Computed values

- La2YbRhO6 [P21/c]: r2SCAN m(Yb) 0.86 Bohr magnetons, m(Rh) 0.05 Bohr magnetons
- Li2BaGeSe2S2 [Fmm2, no. 42]: AM05 formation energy from the elements -1.2 eV per atom
- NbPt3 [Pm-3m]: SCAN (remark: doubtful: it includes the strain energy of another functional's geometry) formation energy from the elements -0.6 eV per atom
- SrCoOSe [P63mc]: r2SCAN and HSE06 square of the largest thickness-shear coupling factor k 1.4 %, maximum clamped-film piezoelectric constant e31,f 0.17 C m⁻², largest energy harvesting figure of merit e31,f²/ε 0.35 GPa